Computed values

compound  symmetry  system  method  remark  result
Na3O3SeV  R3c  -  r²SCAN  -  E_hull 0.0 meV atom⁻¹; E_coh 4.44 eV/atom; ρ_calc 3.09 g/cc
non-crystalline Al–Si–Y–O–N (17.8 at.% Al, 14 at.% Si, 6.1 at.% Y, 59.1 at.% O and 3.1 at.% N)  -  -  a learned potential  -  volumetric mass density 3.076 g/cc; total atomic number density 77.218 atoms/nm³; mean cation co-ordination number 4.547
ordered WSe1.5S0.5  P-6m2  -  r²SCAN and r²SCAN+rVV10  -  static k value 11.6
ScAl3N4  Cm  at 600 K  r²SCAN  -  cubic anharmonic force as a percentage of the harmonic force at classical thermal displacements 18; four-phonon percentage of the total scattering rate of heat-carrying phonons 5; coherence contribution to lattice thermal conductivity in percent 1
F6InMnTl  P-31c  -  r²SCAN+U shifted to the HSE06 gap  -  lowest photon energy with direct absorption coefficient α_dir ≥ 1 μm⁻¹ 5.09 eV; theoretical absorption onset energy minus bandgap 0.81 eV; lowest photon energy with direct absorption coefficient α_dir ≥ 10 μm⁻¹ 6.20 eV; coefficient of direct absorption for 589 nm light 0.00 per μm; photovoltaic efficiency limit of a 0.5 μm film from direct optical transitions 0.0 %
BaHBrCl  Pm  -  GGA-PBEsol  -  lowest zone-centre optic mode frequency (negative when imaginary) 45.37 cm^-1
V4W3Al  R3m  (0001) surface  r²SCAN  on the V side of (0001), with the saddle 0.52 eV below the gas  energy barrier for dissociating gaseous H2O on the surface (r²SCAN) 0.00 eV
La3NiGe2  Pnma  -  r²SCAN  the magnetic order is undecided  net spin moment 0.15 μ_B/atom
Cu3Zn  Pmmn  -  r²SCAN  -  unscreened plasma energy of the conduction electrons 8.82 eV; minimum unscreened ħω_p over polarizations 8.24 eV; lowest plasmon energy 12.53 eV; localized surface plasmon resonance quality factor −ε_1/ε_2 at 633 nm 2.6; solar absorptance of an opaque sample 19 %; T_lum (film thickness 10 nm) 38 %
NNd3S3  Pnma  -  r²SCAN with independent particles and HSE06's gap, at long wavelengths  -  static birefringence Δn (IPA) 0.012; independent-particle refractive index in the long-wavelength limit 2.57
VP4  C2/c  (110) surface, ending in half a plane of P over P, from the bulk band edges  r²SCAN  -  surface IP 5.12 eV
AgCl6LiNp  P-31c  -  r²SCAN+U  -  theoretical bandgap energy 1.88 eV
Ba3O4Sn  P21/c  (001) slab  r²SCAN  -  surface energy 0.64 J m⁻²
C10H8CdCl2N2  C2/c  -  r²SCAN+rVV10  -  formation energy -0.19 eV/atom
CaNiAl2  Cmcm  -  r²SCAN  -  perceptual lightness L* 73; a* value 4; b* -3; C*_ab 5
Ga6Ti5V  Immm  -  r²SCAN  -  shear modulus 81.3 GPa; tensile modulus 200 GPa; Poisson ratio 0.23; ρ_calc 6.44 g/cc; K 122 GPa; elastic anisotropy (universal index) 0.64
Bi2CaHfO6  R3  lanthanum replacing calcium  r²SCAN with HSE06 band edges  -  zero-phonon line energy E_ZPL for capture of a hole by the defect with charge -1 2.97 eV; Franck-Condon shift d_FC for capture of a hole by a center of charge -1 0.88 eV; mean phonon energy E_ph for capture of a hole by the -1 charge state 43 meV; lower-bound Huang-Rhys factor for capture of a hole by the defect with charge -1 20.7; classical NMP hole-capture barrier (initial charge state -1) 1.25 eV; luminescence peak if a centre of charge -1 captures a hole radiatively 2.09 eV
Hf2Co2Ga  Immm  -  r²SCAN  -  real relative permittivity (n² − k²) at 633 nm -1.1; imaginary dielectric function ε_2(633 nm) 20
hexagonal AuSn(0001) on an orthorhombic TiSi(001) substrate  -  -  r²SCAN+rVV10  -  shortest interatomic distance across the interface 2.42 Å; Φ(AuSn) − Φ(TiSi) 0.788 eV
Ag2CdGeS4  I-42m  -  r²SCAN  -  V_zz at the Ag nucleus -4.62 ×10²¹ V/m²; asymmetry parameter of the electric field gradient at Ag 0.00; V_zz at the Cd nucleus 7.69 ×10²¹ V/m²; asymmetry parameter of the electric field gradient at Cd 0.00; V_zz at the Ge nucleus -0.042 ×10²¹ V/m²; asymmetry parameter of the electric field gradient at Ge 0.00
bcc Li(111) on a C15 YNi2(111) substrate, fit 3  -  -  r²SCAN+rVV10  -  separation work 2.07 J m⁻²; shortest interatomic distance across the interface 2.46 Å; Φ(Li) − Φ(YNi2) -0.827 eV
Be2Na2O9Si3  Pnma  -  r²SCAN  -  mean Bader atomic volume of sodium 9.5 Å³; mean Bader atomic volume of beryllium 1.4 Å³; mean Bader atomic volume of silicon 2.8 Å³; mean Bader atomic volume of oxygen 17.2 Å³
CuGaY  P-6m2  -  r²SCAN  -  V_zz at the Y nucleus -2.33 ×10²¹ V/m²; asymmetry parameter of the electric field gradient at Y 0.00; V_zz at the Cu nucleus 7.68 ×10²¹ V/m²; asymmetry parameter of the electric field gradient at Cu 0.00; magnitude of C_Q(Cu) 40.9 MHz; frequency of the uppermost Cu NQR line 20.4 MHz
Bi6GeTe10  R-3m  -  HSE06 + SOC  -  undoped Seebeck coefficient at room temperature in the density-of-states scattering model -33 μV/K; undoped Seebeck coefficient at 600 K in the density-of-states scattering model -43 μV/K; undoped Seebeck coefficient at 900 K in the density-of-states scattering model -54 μV/K